| compound | symmetry | method | result |
|---|---|---|---|
| CuInSiS4 | I-4 | PBEsol | Voigt–Reuss–Hill shear modulus 22.84 GPa; Young's modulus E in the Hill approximation 58.66 GPa; second-order elastic constant C11 66.89 GPa; second-order elastic constant C12 26.12 GPa; second-order elastic constant C13 39.87 GPa |
| tetragonal Ca2Cu3GaAl4 | P-4m2 | r2SCAN | resistivity–mean free path product along the worst axis 17.9 ×10⁻¹⁶ Ω m² |